Computed values

PBE+D3 run on zinc-blende ZnO, -1.2% (001) biaxial strain finished: energy relative to the unstrained cell = 1.356 meV/atom, mean in-plane stress, positive in tension = -1.415 GPa
PET-OMAD-S (machine-learned potential) run on Sc2InN3 in I4/mmm, -1.2% uniaxial strain along [001] finished: energy relative to the unstrained cell = 1.450 meV/atom, uniaxial stress, positive in tension = -3.300 GPa
DFT-PBEsol run on gallium aluminum nitride Ga₂AlN₃ in #119, biaxially strained by +1% in the (001) plane, cell otherwise fixed finished: energy relative to the unstrained cell = 2.326 meV/atom
GFN1-xTB (tight binding) run on ordered In₀.₅Ga₀.₅N in #166, uniaxially strained by +3% along [0001] finished: energy relative to the unstrained cell = 4.251 meV/atom, uniaxial stress, positive in tension = 3.655 GPa
MACE-MPA-0+D3(BJ) (machine-learned potential) run on ordered Mg₀.₅Zn₀.₅Te in #115, -4.5% (001) biaxial strain finished: energy relative to the unstrained cell = 18.18 meV/atom, mean in-plane stress, positive in tension = -2.200 GPa
MACE-MPA-0 (machine-learned potential) run on hexagonal La₂O₂S, +0.8% (0001) biaxial strain finished: energy relative to the unstrained cell = 1.227 meV/atom, mean in-plane stress, positive in tension = 1.216 GPa
DFT (r2SCAN) run on NaCl-type SrS, +3.6% [111] uniaxial strain, lateral dimensions fixed finished: energy relative to the unstrained cell = 8.703 meV/atom, uniaxial stress, positive in tension = 3.136 GPa
EAM (force field) run on Na in #229, +0.5% (110) biaxial strain finished: energy relative to the unstrained cell = 0.087 meV/atom, mean in-plane stress, positive in tension = 0.070 GPa
DFT-PBE run on orthorhombic Bi₂SiO₅ in #36, +2.4% shear deformation between [001] and [100] finished: energy relative to the unstrained cell = 1.078 meV/atom, shear stress = 0.983 GPa
GFN1-xTB (tight binding) run on GaAlP2 in P-4m2, +2% biaxial strain in the (001) plane finished: energy relative to the unstrained cell = 5.445 meV/atom, mean in-plane stress, positive in tension = 1.952 GPa
DFT-PBEsol run on hexagonal LiO in #194, biaxially strained by +3% in the (112̄0) plane, cell otherwise fixed finished: energy relative to the unstrained cell = 6.615 meV/atom, mean in-plane stress, positive in tension = 4.861 GPa
PET-OMat-S (machine-learned potential) run on D022 NbGa₃, +0.75% (001) biaxial strain finished: energy relative to the unstrained cell = 1.833 meV/atom, mean in-plane stress, positive in tension = 2.409 GPa
PET-MAD-S 1.6 (machine-learned potential) run on rock-salt LiF, uniaxially strained by +1% along [001] finished: energy relative to the unstrained cell = 0.264 meV/atom, uniaxial stress, positive in tension = 1.000 GPa
rVV10 run on antifluorite Na2S in Fm-3m, +2% biaxial strain in the (001) plane finished: energy relative to the unstrained cell = 2.847 meV/atom, mean in-plane stress, positive in tension = 1.203 GPa
revPBE run on GaBAs₂ in #160, biaxially strained by -2.25% in the (0001) plane, cell otherwise fixed finished: energy relative to the unstrained cell = 12.23 meV/atom, mean in-plane stress, positive in tension = -4.722 GPa
PET-OMat-S (machine-learned potential) run on rutile GeO₂ in #136, +3.38% shear deformation between [110] and [001] finished: energy relative to the unstrained cell = 4.634 meV/atom, shear stress = 4.454 GPa
PBEsol+D3(BJ) run on BN in #216, -0.5% (001) biaxial strain finished: energy relative to the unstrained cell = 0.797 meV/atom, mean in-plane stress, positive in tension = -4.485 GPa
non-SCC DFTB (tight binding) run on 21R-SiC in R3m, +4.5% uniaxial strain along [0001] finished: energy relative to the unstrained cell = 16.81 meV/atom, uniaxial stress, positive in tension = 2.361 GPa
PET-MAD-S 1.6 (machine-learned potential) run on body-centered cubic Mo, uniaxially strained by +1% along [111] finished: energy relative to the unstrained cell = 1.144 meV/atom, uniaxial stress, positive in tension = 2.396 GPa
AM05 run on CsBr₂F in #123, biaxially strained by +3% in the (001) plane, cell otherwise fixed finished: energy relative to the unstrained cell = 5.044 meV/atom, mean in-plane stress, positive in tension = 0.727 GPa
PET-OMat-S (machine-learned potential) run on tetragonal LaC₂ in #139, +2.4% (001) biaxial strain finished: energy relative to the unstrained cell = 10.96 meV/atom, mean in-plane stress, positive in tension = 3.975 GPa